Computed values

Task: estimate the r2SCAN result for NbPd3 in P63/mmc.
Answer: ρ(300 K) 24.2 μΩ·cm

Q: What does r2SCAN give for CuInSn in F-43m?
A: The ρ(300 K) is 8.0 μΩ·cm.